{"formula": "PbS0.378Se0.622", "sg": "Fm-3m", "case": "random alloy", "xc": "r2SCAN+rVV10", "mixing energy per atom (ΔE_mix) [meV/atom]": 5.2, "symmetric Margules parameter W [eV per shared site]": 0.044, "density [g cm⁻³]": 7.99, "departure of the cell volume from Vegard's law (positive if larger) [%]": 0.1}
{"formula": "CuB0.125Ga0.875S2", "sg": "I-42d", "case": "random alloy", "xc": "r²SCAN", "mixing energy per atom (ΔE_mix) [meV/atom]": 13.1, "symmetric Margules parameter W [eV per shared site]": 0.478, "density [g cm⁻³]": 4.39, "departure of the cell volume from Vegard's law (positive if larger) [%]": 0.0}